Calculated properties

| Crystal | Space group | Method | Result |
|---|---|---|---|
| InAl₆P₇ | R3m | r2SCAN | unit cell volume (hexagonal axes) 889.5 Å³; number of formula units Z 3 |
| Cd₃S₂Se | Cm | PBE+D3(BJ) | unit cell volume 640.7 Å³; number of formula units Z 4; volume per atom 26.69 Å³ |
| Ni₂CuAl₃ | P2/m | MS1 | unit cell volume (6 atoms) 72.52 Å³ |
| AlB₃P₄ | Pmm2 | rev-vdW-DF2 | unit cell volume 276.8 Å³; number of atoms in the cell 16 |
| Rh₂NbSi | P4/mmm | r2SCAN | unit cell volume (Z = 1) 56.12 Å³; volume per atom 14.03 Å³ |
| Ir3Te8 | R-3 | PBEsol | unit cell volume (hexagonal axes) 791.3 Å³; number of atoms in the cell 33 |
| Rh2InSi | P4/mmm | r2SCAN+rVV10 | unit cell volume 57.84 Å³; number of formula units Z 1 |
| Y₄Cu₇Be₂Si₇ | P1 | PBE | unit cell volume 308.8 Å³; number of formula units Z 1 |
| Ta₃CB₂ | Amm2 | r2SCAN | unit cell volume 289.1 Å³; number of formula units Z 4; volume per atom 12.05 Å³ |
| Sr₅Cr₂VO₁₀ | I4mm | PBE+U | unit cell volume (Z = 2) 516.2 Å³ |
| Na₂CuClBr₂ | P3m1 | PET-MAD-S 1.6 (machine-learned potential) | unit cell volume 134.2 Å³; number of formula units Z 1 |
| CdAs2O6 | P-31m | vdW-DF | unit cell volume (Z = 1) 110.6 Å³; volume per atom 12.28 Å³ |
| Li₄SbS₂Br₃ | P2₁/m | r2SCAN | unit cell volume 423.4 Å³; number of formula units Z 2 |
| SrMgSCl₂ | P2/m | rev-vdW-DF2 | unit cell volume (Z = 2) 252.2 Å³; volume per atom 25.22 Å³ |
| CoAg₂Al₂ | I4mm | PBEsol | unit cell volume (Z = 2) 144.4 Å³ |
| V₄WAl | P4/mmm | r2SCAN+SOC | unit cell volume (Z = 1) 83.71 Å³ |